At the PBEsol level, MgV4AlC2 [P-6m2] shows a lowest optical phonon frequency at Γ (imaginary shown as negative) of 90.46 cm-1, a phonon-limited basal-plane resistivity at 300 K of 26.18 μΩ·cm, a 300 K lattice-scattering resistivity along c of 84.26 μΩ·cm, an electron-phonon coupling strength λ of 0.267 and a 300 K electron mean free path of 6.149 nm.